[PBEsol] CuAgHgSiS4 (No. 82): unit cell volume = 322.8 Å³, number of formula units Z = 2
[PBE+U] EuAu3Si (No. 129): unit cell volume = 217.3 Å³, number of atoms in the cell = 10
[PET-OMat-S (machine-learned potential)] ordered Sn0.25Ge0.5Si0.25C (No. 82): unit cell volume = 202.9 Å³, number of atoms in the cell = 16
[HISS+SOC] Pb3GeO8 (No. 148): unit cell volume (hexagonal axes) = 400.3 Å³, number of atoms in the cell = 36
[HSE06] In2AlN3 (No. 36): unit cell volume (24 atoms) = 323.8 Å³, volume per atom = 13.49 Å³
[GFN1-xTB (tight binding)] ZnAg7 (No. 25) (remark: doubtful: it relaxed to a cell whose proportions differ from the given one's by over 8%): unit cell volume (8 atoms) = 153.2 Å³, volume per atom = 19.14 Å³
[PET-OMat-S (machine-learned potential)] Ta5Tl3 (Cmmm): unit cell volume (Z = 2) = 316.7 Å³
[HSE06] calciotantite (CaTa4O11): unit cell volume = 410.2 Å³, number of formula units Z = 2
[r²SCAN+SOC] Hf2NbTl (No. 63): unit cell volume (Z = 4) = 330.8 Å³, volume per atom = 20.68 Å³
[PBEsol] gold: unit cell volume = 67.85 Å³, number of atoms in the cell = 4
[r2SCAN] Sc5Pt2 (C2/c): unit cell volume = 611.0 Å³, number of formula units Z = 4
[PBE] SnSiO4 (No. 173): unit cell volume = 237.8 Å³, number of formula units Z = 2
[r2SCAN] Sc5Rh2Ga5 (No. 71): unit cell volume = 431.5 Å³, number of formula units Z = 2
[HSE06] Ag2Cd2P3S9 (No. 12): unit cell volume = 1561 Å³, number of formula units Z = 4
[r2SCAN] Hg5InI (Imm2): unit cell volume (14 atoms) = 442.5 Å³
[mBEEF] Ag2B (Fm-3m): unit cell volume (12 atoms) = 173.6 Å³